Compound & Symmetry & Method & Result \\
\hline
β-tellurium(VI) oxide & - & WC & volume of the conventional unit cell (hexagonal axes, Z = 6) 277.0 Å³ \\
NiMoAl10 & P312 & DFT-PBE & volume of the conventional unit cell 183.8 Å³; number of formula units Z 1 \\